First-principles data

crystal & symmetry & method & remark & result \\
\hline
monoclinic In₂Au₅Ag & C2 & DFT-PBEsol & - & unit cell volume 571.1 Å³; number of atoms in the cell 32 \\
double perovskite OsFeCa₂O₆ & - & DFT-PBEsol & doubtful & unit-cell volume (Z = 2) 222.8 Å³ \\
HfPdSi & F-43m & PET-OMAD-S (machine-learned potential) & - & volume of the unit cell 216.1 Å³; number of formula units Z 4 \\
monoclinic Mg₃Te₂Se & Cc & DFT-r2SCAN & - & unit cell volume 745.9 Å³; number of formula units Z 4 \\
alpha-alane (AlH₃) & - & PET-OMat-S (machine-learned potential) & - & conventional cell volume (hexagonal axes) 209.6 Å³; number of atoms in the cell 24 \\
monoclinic Ni₃Mg₂O₅ & C2/m & DFT-r2SCAN & - & volume of the conventional unit cell (20 atoms) 182.4 Å³; volume per atom 9.120 Å³ \\
orthorhombic NbP & Pnma & DFT-PBEsol & - & cell volume V (8 atoms) 118.3 Å³; volume per atom 14.79 Å³ \\
rhombohedral ULaSe₂ & R3̄m & DFT-r2SCAN & - & volume of the conventional unit cell (hexagonal axes) 326.5 Å³; number of atoms in the cell 12; volume per atom 27.21 Å³ \\
orthorhombic NaCs₃Se₂ & Ibam & r2SCAN+rVV10 & - & volume of the conventional unit cell (24 atoms) 953.5 Å³ \\
Li2MgH4 & Cmmm & DFT-r2SCAN & - & volume of the unit cell (14 atoms) 142.1 Å³; volume per atom 10.15 Å³ \\
orthorhombic NiIrW₂ & Pmm2 & HSE12s & - & cell volume (Z = 1) 55.46 Å³; volume per atom 13.87 Å³ \\
rhombohedral Al₂Ga₂AsSb₃ & R3m & r2SCAN+SOC & - & cell volume (hexagonal axes) 663.5 Å³; number of formula units Z 3 \\
BiSc3S2Te4 & R3m & rVV10 & - & volume of the unit cell (hexagonal axes) 867.8 Å³; number of formula units Z 3; volume per atom 28.93 Å³ \\
orthorhombic Co₂VY₂ & Immm & BEEF-vdW & - & unit cell volume (Z = 2) 184.3 Å³; volume per atom 18.43 Å³ \\
orthorhombic NiZrSi₃ & Cmmm & DFT-r2SCAN & - & cell volume V 299.0 Å³; number of formula units Z 4 \\
tetragonal MgLaSi₂ & I4₁/amd & DFT-PBE & - & cell volume 692.2 Å³; number of formula units Z 8 \\